First-principles data

formula  space group  functional  result
RhCuAl4  P4/mmm  MACE-MPA-0 (machine-learned potential)  volume of the unit cell (Z = 1) 99.67 Å³
Pd₂LiSb  Fm-3m  MACE-MPA-0 (machine-learned potential)  volume of the unit cell 258.7 Å³; number of atoms in the cell 16
NiFeB₂  P2₁/m  MACE-MPA-0 (machine-learned potential)  volume of the unit cell (8 atoms) 63.12 Å³
VKBr₃  Pnma  r2SCAN  volume of the unit cell 592.2 Å³; number of atoms in the cell 20
Pb₂K₃Cl₈  P-1  r2SCAN  volume of the unit cell 493.2 Å³; number of formula units Z 1; volume per atom 37.94 Å³
Cu₂MgGeO₄  I-4  r2SCAN  volume of the unit cell (Z = 2) 189.3 Å³; volume per atom 11.83 Å³
SrHf2CoP4  P63mc  r2SCAN  volume of the unit cell (32 atoms) 616.0 Å³
CsCl-type ZnTi  -  AM05  volume of the unit cell 29.83 Å³; number of formula units Z 1
HgHI  P1  PET-OMat-S+D3(BJ) (machine-learned potential)  volume of the unit cell 177.9 Å³; number of atoms in the cell 6
Hg₂MgS₃  P3m1  LDA  volume of the unit cell 145.1 Å³; number of atoms in the cell 6; volume per atom 24.19 Å³
Ru₂CaBaO₆  Imm2  LDA  volume of the unit cell (20 atoms) 231.8 Å³; volume per atom 11.59 Å³
spinel CoCr2O4  Fd-3m  PET-OMATPES (a learned potential that was trained on r2SCAN), at its own relaxed structure and not DFT's  volume of the unit cell 580.7 Å³; number of formula units Z 8
Bi₆Pd₄PtRu  R-3  AM05  volume of the unit cell (hexagonal axes, Z = 3) 798.0 Å³
Sc6Be16Si7  P-6  r2SCAN  volume of the unit cell (29 atoms) 368.9 Å³
GdKSSe  R3m  MACE-MPA-0 (machine-learned potential)  volume of the unit cell (hexagonal axes) 342.2 Å³; number of formula units Z 3
CuCo₉WTi  R3m  PET-OMat-S (machine-learned potential)  volume of the unit cell (hexagonal axes) 413.8 Å³; number of atoms in the cell 36; volume per atom 11.50 Å³